Cd₂HfAlPd₄ in P4/nmm, #129, superlattice with 2/2 periodicity / PET-MAD-S 1.6 (machine-learned potential) / isotropic shear modulus μ (Hill approximation) 30.23 GPa / Young's modulus E in the Hill approximation 84.32 GPa / Hill-averaged Poisson ratio 0.395 / polycrystalline longitudinal sound velocity 4.016 km s⁻¹ / shear sound speed (polycrystalline) 1.676 km s⁻¹ / Debye temperature ΘD from the average sound velocity 221.7 K
NaCrS₂ in P3̄m1, #164 / PBEsol / isotropic shear modulus μ (Hill approximation) 38.31 GPa / Young's modulus E in the Hill approximation 96.09 GPa / c11 132.7 GPa / c12 42.42 GPa / c13 32.59 GPa / c33 109.7 GPa
CaLiP in P63/mmc / MACE-MPA-0 (machine-learned potential) / isotropic shear modulus μ (Hill approximation) 35.31 GPa / Young's modulus E in the Hill approximation 84.30 GPa / c11 105.0 GPa / c12 27.30 GPa / c13 21.43 GPa / c33 70.77 GPa
CsRbAgBi in P21/m / r²SCAN / isotropic shear modulus μ (Hill approximation) 6.13 GPa / Young's modulus E in the Hill approximation 16.15 GPa / Hill-averaged Poisson ratio 0.318 / polycrystalline longitudinal sound velocity 2.083 km s⁻¹ / shear sound speed (polycrystalline) 1.077 km s⁻¹
Mg₃HfTi₂Zr₃Pd₃ in Cmm2, #35 / PET-OMat-S (machine-learned potential) / isotropic shear modulus μ (Hill approximation) 31.70 GPa / Young's modulus E in the Hill approximation 83.60 GPa / max. Γ phonon freq. (computed cell) 242.3 1/cm / mixing energy relative to MgHfZrPd and MgTiZrPd in the P4mm structure 5.852 meV/atom / Hill-averaged Poisson ratio 0.319 / polycrystalline longitudinal sound velocity 4.214 km s⁻¹
NiCu₂AgAl in Pm, #6 / MACE-MPA-0 (machine-learned potential) / isotropic shear modulus μ (Hill approximation) 41.48 GPa / Young's modulus E in the Hill approximation 111.3 GPa / max. Γ phonon freq. (computed cell) 347.1 1/cm / mixing energy relative to NiCu₃Al and NiAg₃Al in the R3m structure 40.24 meV/atom / Hill-averaged Poisson ratio 0.341 / polycrystalline longitudinal sound velocity 4.699 km s⁻¹
BaAgZnAs₂ in I4̄m2, #119 / SevenNet-l3i5 (machine-learned potential) / isotropic shear modulus μ (Hill approximation) 16.63 GPa / Young's modulus E in the Hill approximation 45.20 GPa / c11 84.26 GPa / c12 31.66 GPa / c13 44.10 GPa / c33 73.91 GPa
RbAlBr₅Cl in P1, #1 / PBEsol / isotropic shear modulus μ (Hill approximation) 2.54 GPa / Young's modulus E in the Hill approximation 6.57 GPa / max. Γ phonon freq. (computed cell) 474.0 1/cm / mixing energy relative to RbAlBr₆ and RbAlCl₆ in the P1 structure -20.57 meV/atom / Hill-averaged Poisson ratio 0.293 / polycrystalline longitudinal sound velocity 1.685 km s⁻¹
GaAlS₃ in R32, #155 / PET-OMAD-S (machine-learned potential) / isotropic shear modulus μ (Hill approximation) 41.37 GPa / Young's modulus E in the Hill approximation 108.4 GPa / c11 162.2 GPa / c12 73.04 GPa / c13 56.71 GPa / c33 161.4 GPa
Ta₂MoAu in Fm3̄m, #225 / EAM (force field) / isotropic shear modulus μ (Hill approximation) 49.99 GPa / Young's modulus E in the Hill approximation 138.1 GPa / c11 231.7 GPa / c12 175.2 GPa / c44 73.22 GPa / Hill-averaged Poisson ratio 0.381
CsPN2 in Fd-3m / PBEsol / isotropic shear modulus μ (Hill approximation) 127.7 GPa / Young's modulus E in the Hill approximation 307.8 GPa / c11 281.3 GPa / c12 120.3 GPa / c44 173.9 GPa
W₂Pd₂AgAu in Imma, #74 / EAM (force field) / isotropic shear modulus μ (Hill approximation) 37.93 GPa / Young's modulus E in the Hill approximation 104.8 GPa / Hill-averaged Poisson ratio 0.382 / polycrystalline longitudinal sound velocity 3.665 km s⁻¹ / shear sound speed (polycrystalline) 1.604 km s⁻¹ / Debye temperature ΘD from the average sound velocity 211.3 K
Ca₂CN₂F₂ in P3̄m1, #164 / PET-MAD-S 1.6 (machine-learned potential) / isotropic shear modulus μ (Hill approximation) 20.56 GPa / Young's modulus E in the Hill approximation 56.63 GPa / c11 105.7 GPa / c12 49.18 GPa / c13 60.77 GPa / c33 154.1 GPa
BaGaAlSeS₃ in Aem2, #39 / PBEsol / isotropic shear modulus μ (Hill approximation) 18.20 GPa / Young's modulus E in the Hill approximation 46.23 GPa / max. Γ phonon freq. (computed cell) 461.5 1/cm / mixing energy relative to BaGaAlS₄ and BaGaAlSe₄ in the P4/nbm structure 4.725 meV/atom / Hill-averaged Poisson ratio 0.270 / polycrystalline longitudinal sound velocity 3.910 km s⁻¹
Cd₄ZnSeTe₄ in Cm, #8 / Stillinger-Weber (force field) / isotropic shear modulus μ (Hill approximation) 21.80 GPa / Young's modulus E in the Hill approximation 56.65 GPa / Hill-averaged Poisson ratio 0.299 / polycrystalline longitudinal sound velocity 3.614 km s⁻¹ / shear sound speed (polycrystalline) 1.934 km s⁻¹ / Debye temperature ΘD from the average sound velocity 203.7 K
BaCaO₂ in P4/mmm, #123 / LDA / isotropic shear modulus μ (Hill approximation) 51.90 GPa / Young's modulus E in the Hill approximation 132.5 GPa / mixing energy relative to BaO and CaO in the Fm3̄m structure 210.6 meV/atom / Hill-averaged Poisson ratio 0.277 / polycrystalline longitudinal sound velocity 5.745 km s⁻¹ / shear sound speed (polycrystalline) 3.193 km s⁻¹
Cd₂Hg₂ZnSTe₄ in Cm, #8 / Stillinger-Weber (force field) / isotropic shear modulus μ (Hill approximation) 18.45 GPa / Young's modulus E in the Hill approximation 49.13 GPa / max. Γ phonon freq. (computed cell) 388.8 1/cm / mixing energy relative to Cd₄ZnSTe₄ and Hg₄ZnSTe₄ in the Cm structure 2.555 meV/atom / Hill-averaged Poisson ratio 0.331 / polycrystalline longitudinal sound velocity 3.308 km s⁻¹
tetragonal ZrO₂, pressure: 5 GPa / PBEsol / isotropic shear modulus μ (Hill approximation) 91.83 GPa / Young's modulus E in the Hill approximation 241.5 GPa / c11 404.1 GPa / c12 243.8 GPa / c13 83.63 GPa; vs experiment: ZrO2 (baddeleyite, P21/c) at ambient pressure: shear modulus = 97 GPa; ZrO2 (tetragonal, P42/nmc) at ambient pressure: Young's modulus = 200 GPa (ceramic)
KAlH₂ in Cmcm, #63 / PBEsol / isotropic shear modulus μ (Hill approximation) 11.63 GPa / Young's modulus E in the Hill approximation 29.16 GPa / Hill-averaged Poisson ratio 0.254 / polycrystalline longitudinal sound velocity 4.823 km s⁻¹ / shear sound speed (polycrystalline) 2.771 km s⁻¹
Sc₂CuNi₅Ge in Cm, #8 / SevenNet-0 (machine-learned potential) / isotropic shear modulus μ (Hill approximation) 35.46 GPa / Young's modulus E in the Hill approximation 98.04 GPa / max. Γ phonon freq. (computed cell) 337.1 1/cm / mixing energy relative to Sc₂Ni₆Ge and Sc₂Cu₆Ge in the C2/m structure -6.196 meV/atom / Hill-averaged Poisson ratio 0.382 / polycrystalline longitudinal sound velocity 5.158 km s⁻¹
Zn₄P₂IBr in I4̄, #82 / PET-OMAD-S (machine-learned potential) / isotropic shear modulus μ (Hill approximation) 17.82 GPa / Young's modulus E in the Hill approximation 47.05 GPa / c11 56.66 GPa / c12 34.55 GPa / c13 36.22 GPa / c33 67.98 GPa
Ta₂NbW₃C₄ in Pm, #6 / PET-MAD-S 1.6 (machine-learned potential) / isotropic shear modulus μ (Hill approximation) 139.5 GPa / Young's modulus E in the Hill approximation 359.1 GPa / max. Γ phonon freq. (computed cell) 669.2 1/cm / mixing energy relative to TaNb₂C₂ and TaW₂C₂ in the R3̄m structure -3.178 meV/atom / Hill-averaged Poisson ratio 0.287 / polycrystalline longitudinal sound velocity 5.688 km s⁻¹
Ti3Sn in Pm-3m / MACE-MPA-0 (machine-learned potential) / isotropic shear modulus μ (Hill approximation) 38.54 GPa / Young's modulus E in the Hill approximation 103.9 GPa / c11 130.8 GPa / c12 105.5 GPa / c44 77.71 GPa / Hill-averaged Poisson ratio 0.348
Nb4Ag in I4/m / SevenNet-l3i5 (machine-learned potential) / isotropic shear modulus μ (Hill approximation) 30.92 GPa / Young's modulus E in the Hill approximation 86.50 GPa / c11 179.4 GPa / c12 107.6 GPa / c13 130.9 GPa / c33 193.8 GPa
Co₂CuAg₃Al₄ in Amm2, #38 / EAM (force field) / isotropic shear modulus μ (Hill approximation) 38.91 GPa / Young's modulus E in the Hill approximation 105.3 GPa / max. Γ phonon freq. (computed cell) 287.3 1/cm / Hill-averaged Poisson ratio 0.353 / polycrystalline longitudinal sound velocity 5.058 km s⁻¹ / shear sound speed (polycrystalline) 2.414 km s⁻¹
Pb₇Se₃Te₄ in R3m, #160 / MACE-MPA-0 (machine-learned potential) / isotropic shear modulus μ (Hill approximation) 21.16 GPa / Young's modulus E in the Hill approximation 54.06 GPa / c11 67.06 GPa / c12 23.22 GPa / c13 31.16 GPa / c33 58.86 GPa
BiAsTe in Pnma, #62 / r²SCAN / isotropic shear modulus μ (Hill approximation) 18.26 GPa / Young's modulus E in the Hill approximation 42.39 GPa / Hill-averaged Poisson ratio 0.161 / polycrystalline longitudinal sound velocity 2.505 km s⁻¹ / shear sound speed (polycrystalline) 1.593 km s⁻¹
Sr₄MgTe₅ in I4/mmm, #139 / MACE-MPA-0 (machine-learned potential) / isotropic shear modulus μ (Hill approximation) 22.18 GPa / Young's modulus E in the Hill approximation 55.17 GPa / c11 63.77 GPa / c12 28.41 GPa / c13 14.55 GPa / c33 79.98 GPa
BeHgZn₂Te₄ in R3m, #160 / BEEF-vdW / isotropic shear modulus μ (Hill approximation) 18.96 GPa / Young's modulus E in the Hill approximation 49.11 GPa / c11 65.73 GPa / c12 25.57 GPa / c13 23.93 GPa
CdHgZn₂Se₄ in P3m1, #156 / PBEsol / isotropic shear modulus μ (Hill approximation) 18.82 GPa / Young's modulus E in the Hill approximation 50.78 GPa / c11 79.12 GPa / c12 43.39 GPa / c13 39.18 GPa / c33 106.5 GPa
MgCdMn₂Te₄ in R3m, #160 / MACE-MPA-0 (machine-learned potential) (remark: not the ground state) / isotropic shear modulus μ (Hill approximation) 12.90 GPa / Young's modulus E in the Hill approximation 34.81 GPa / c11 61.10 GPa / c12 30.86 GPa / c13 25.33 GPa / c33 62.08 GPa
YScIn₂N₄ in C2/m, #12 / PBEsol / isotropic shear modulus μ (Hill approximation) 96.07 GPa / Young's modulus E in the Hill approximation 244.9 GPa / Hill-averaged Poisson ratio 0.275 / polycrystalline longitudinal sound velocity 6.699 km s⁻¹ / shear sound speed (polycrystalline) 3.733 km s⁻¹